Q: What does r2SCAN+rVV10 give for Hg3Te2Se (Imm2)?
A: The V<sub>zz</sub>(Te) is -2.17 ×10²¹ V/m², the EFG asymmetry (Te) is 0.70, the V<sub>zz</sub>(Se) is 2.17 ×10²¹ V/m² and the EFG asymmetry (Se) is 0.98.

Q: What does r²SCAN give for CaZr<sub>2</sub>F<sub>10</sub> (calcium zirconium fluoride) (C2/c)?
A: The V<sub>zz</sub>(Ca) is -2.57 ×10²¹ V/m², the EFG asymmetry (Ca) is 0.65, the magnitude of C<sub>Q</sub>(Ca) is 2.53 MHz, the highest Ca NQR frequency is 0.519 MHz, the V<sub>zz</sub>(Zr) is 4.54 ×10²¹ V/m² and the EFG asymmetry (Zr) is 0.84.

Task: estimate the r²SCAN result for Hf5AgSn3 (P63/mcm).
Answer: V<sub>zz</sub>(Ag) -3.78 ×10²¹ V/m², EFG asymmetry (Ag) 0.00, V<sub>zz</sub>(Sn) 4.86 ×10²¹ V/m² and EFG asymmetry (Sn) 0.41

Task: estimate the r²SCAN result for VWAs<sub>4</sub> (vanadium tungsten arsenide) (Cm).
Answer: V<sub>zz</sub>(V) -2.66 ×10²¹ V/m², EFG asymmetry (V) 0.80, magnitude of C<sub>Q</sub>(V) 3.35 MHz, highest V NQR frequency 0.669 MHz, V<sub>zz</sub>(W) 14.0 ×10²¹ V/m² and EFG asymmetry (W) 0.98

Task: estimate the r2SCAN+rVV10 result for Cs6AgBr5 (C2/m).
Answer: V<sub>zz</sub>(Ag) -0.05 ×10²¹ V/m² and EFG asymmetry (Ag) 0.13

Task: estimate the r2SCAN+rVV10 result for Ba<sub>6</sub>Sb<sub>2</sub>PS (P2<sub>1</sub>/c).
Answer: V<sub>zz</sub>(S) -1.50 ×10²¹ V/m², EFG asymmetry (S) 0.94, magnitude of C<sub>Q</sub>(S) 2.51 MHz and highest S NQR frequency 1.43 MHz

Task: estimate the r2SCAN+rVV10 result for Sc<sub>2</sub>SnTe (scandium tin telluride) (I4<sub>1</sub>/amd).
Answer: V<sub>zz</sub>(Sc) -2.03 ×10²¹ V/m², EFG asymmetry (Sc) 0.94, magnitude of C<sub>Q</sub>(Sc) 10.8 MHz, highest Sc NQR frequency 2.09 MHz, V<sub>zz</sub>(Sn) -1.88 ×10²¹ V/m² and EFG asymmetry (Sn) 0.00

Task: estimate the r²SCAN result for LiRuAs (P4/nmm).
Answer: V<sub>zz</sub>(Li) -0.12 ×10²¹ V/m², EFG asymmetry (Li) 0.00, magnitude of C<sub>Q</sub>(Li) 0.117 MHz, highest Li NQR frequency 0.059 MHz, V<sub>zz</sub>(Ru) 4.73 ×10²¹ V/m² and EFG asymmetry (Ru) 0.00

Q: What does r2SCAN+rVV10 give for Zn(IO<sub>3</sub>)(OH) (Cc)?
A: The V<sub>zz</sub>(Zn) is -4.51 ×10²¹ V/m², the EFG asymmetry (Zn) is 0.94, the magnitude of C<sub>Q</sub>(Zn) is 13.3 MHz, the highest Zn NQR frequency is 3.56 MHz, the V<sub>zz</sub>(H) is 4.04 ×10²¹ V/m² and the EFG asymmetry (H) is 0.03.

Q: What does r²SCAN give for LaAg<sub>3</sub> intermetallic (Cmcm)?
A: The V<sub>zz</sub>(La) is 4.90 ×10²¹ V/m², the EFG asymmetry (La) is 0.64, the magnitude of C<sub>Q</sub>(La) is 24.4 MHz and the highest La NQR frequency is 5.00 MHz.

Task: estimate the r²SCAN result for CaZrPt<sub>2</sub>Ga<sub>2</sub> intermetallic (P-3m1).
Answer: V<sub>zz</sub>(Ca) -2.10 ×10²¹ V/m², EFG asymmetry (Ca) 0.00, magnitude of C<sub>Q</sub>(Ca) 2.07 MHz, highest Ca NQR frequency 0.444 MHz, V<sub>zz</sub>(Zr) 2.37 ×10²¹ V/m² and EFG asymmetry (Zr) 0.00

Task: estimate the r2SCAN+rVV10 result for C<sub>7</sub>H<sub>6</sub>CuN<sub>5</sub> (P2<sub>1</sub>).
Answer: V<sub>zz</sub>(Cu) 3.87 ×10²¹ V/m², EFG asymmetry (Cu) 0.38, magnitude of C<sub>Q</sub>(Cu) 20.6 MHz and highest Cu NQR frequency 10.5 MHz

Task: estimate the r2SCAN+U result for Na3Ni2PtO6 (C2/m).
Answer: V<sub>zz</sub>(Ni) 0.31 ×10²¹ V/m², EFG asymmetry (Ni) 0.34, magnitude of C<sub>Q</sub>(Ni) 1.23 MHz and highest Ni NQR frequency 0.627 MHz

Q: What does r²SCAN give for Fe<sub>3</sub>Co<sub>3</sub>Si<sub>2</sub> (iron cobalt silicide) (Pmmm)?
A: The V<sub>zz</sub>(Si) is 1.76 ×10²¹ V/m² and the EFG asymmetry (Si) is 0.58.

Q: What does r2SCAN+U give for In3CrF6 (Fm-3m)?
A: The V<sub>zz</sub>(Cr) is 0.00 ×10²¹ V/m², the V<sub>zz</sub>(F) is 7.22 ×10²¹ V/m² and the EFG asymmetry (F) is 0.00.

Q: What does r²SCAN give for Mg<sub>2</sub>Ni<sub>4</sub>Si<sub>3</sub> (magnesium nickel silicide) (Cmce)?
A: The V<sub>zz</sub>(Mg) is -0.63 ×10²¹ V/m², the EFG asymmetry (Mg) is 0.97, the magnitude of C<sub>Q</sub>(Mg) is 3.01 MHz and the highest Mg NQR frequency is 0.800 MHz.

Task: estimate the r²SCAN result for monoclinic Ba$_3$N$_6$PuTh$_2$ (#12).
Answer: V<sub>zz</sub>(Th) 45.9 ×10²¹ V/m², EFG asymmetry (Th) 0.02, magnitude of C<sub>Q</sub>(Th) 3450 MHz and highest Th NQR frequency 1035 MHz

Q: What does r²SCAN give for Pd<sub>2</sub>RhTe<sub>2</sub> (palladium rhodium telluride) (Ibam)?
A: The V<sub>zz</sub>(Pd) is -3.24 ×10²¹ V/m², the EFG asymmetry (Pd) is 0.83, the magnitude of C<sub>Q</sub>(Pd) is 51.7 MHz, the highest Pd NQR frequency is 14.1 MHz, the V<sub>zz</sub>(Rh) is 3.12 ×10²¹ V/m² and the EFG asymmetry (Rh) is 0.41.

Task: estimate the r2SCAN+rVV10 result for ordered Ta<sub>0.5</sub>Nb<sub>0.5</sub>S<sub>2</sub> (P-6m2).
Answer: V<sub>zz</sub>(Ta) -16.4 ×10²¹ V/m², EFG asymmetry (Ta) 0.00, magnitude of C<sub>Q</sub>(Ta) 1254 MHz, highest Ta NQR frequency 269 MHz, V<sub>zz</sub>(Nb) -7.65 ×10²¹ V/m² and EFG asymmetry (Nb) 0.00

Task: estimate the r²SCAN result for Cu<sub>2</sub>AlSe<sub>3</sub> (copper aluminum selenide) (Cc).
Answer: V<sub>zz</sub>(Al) -0.81 ×10²¹ V/m², EFG asymmetry (Al) 0.84, magnitude of C<sub>Q</sub>(Al) 2.88 MHz and highest Al NQR frequency 0.781 MHz

Q: What does r²SCAN give for Ni<sub>15</sub>Al<sub>4</sub>Sb (nickel aluminum antimonide) (P4/mmm)?
A: The V<sub>zz</sub>(Sb) is 6.41 ×10²¹ V/m², the EFG asymmetry (Sb) is 0.00, the magnitude of C<sub>Q</sub>(Sb) is 84.2 MHz and the highest Sb NQR frequency is 25.3 MHz.

Task: estimate the r²SCAN result for Sc3Ru3GeP2 (P-62m).
Answer: V<sub>zz</sub>(P) -3.22 ×10²¹ V/m² and EFG asymmetry (P) 0.00

Q: What does r²SCAN give for Ba<sub>2</sub>Ag<sub>3</sub>In<sub>4</sub>Ga intermetallic (P-4m2)?
A: The V<sub>zz</sub>(Ba) is 3.27 ×10²¹ V/m², the EFG asymmetry (Ba) is 0.68, the magnitude of C<sub>Q</sub>(Ba) is 18.7 MHz, the highest Ba NQR frequency is 10.0 MHz, the V<sub>zz</sub>(Ga) is -3.60 ×10²¹ V/m² and the EFG asymmetry (Ga) is 0.00.

Task: estimate the r2SCAN+rVV10 result for C<sub>12</sub>H<sub>10</sub>CdCl<sub>2</sub>N<sub>6</sub>S<sub>2</sub> (P2/c).
Answer: V<sub>zz</sub>(Cl) -5.91 ×10²¹ V/m², EFG asymmetry (Cl) 0.15, magnitude of C<sub>Q</sub>(Cl) 11.7 MHz and highest Cl NQR frequency 5.86 MHz